DFT results

cubic trinickel tetrasulfide (Ni<sub>3</sub>S<sub>4</sub>) (Fd-3m, cubic) by hybrid DFT (HSE06) → magnetic moment 0.00 μB per atom